r²SCAN+U gives namansilite (NaMnSi2O6) a Cv(50 K) of 15 J/(mol K), a Cv(100 K) of 58 J/(mol K), a Cv(200 K) of 126 J/(mol K), a Cv(298 K) of 166 J/(mol K), a Cv(600 K) of 219 J/(mol K) and a Cv(1000 K) of 237 J/(mol K).
r²SCAN gives SrAu5In2 intermetallic (#71) an energy above the ground-state hull of 47 meV per atom, a cohesion energy of 3.39 eV atom⁻¹, a D(EF) of 0.30 per eV per atom, an unrenormalised electronic heat capacity coefficient of 5.60 mJ/(mol K²), a density ρ of 11.93 g/cm^3 and a SOC-corrected formation energy of -0.426 eV atom⁻¹.
r²SCAN gives barium palladium phosphide (BaPd2P2) (#123) a vibrational entropy at 50 K of 28.5 J/(mol K), a vibrational entropy at 100 K of 74.0 J/(mol K), a vibrational entropy at 200 K of 141.5 J/(mol K), a vibrational entropy at 298 K of 187.0 J/(mol K), a vibrational entropy at 600 K of 271.5 J/(mol K) and a vibrational entropy at 1000 K of 334.5 J/(mol K).
PBEsol+DMFT predicts that scandium titanium nitride (ScTi3N4) (#221) (on the lattice of ScHf3N4) has a γel of 11.496 mJ/(mol K²).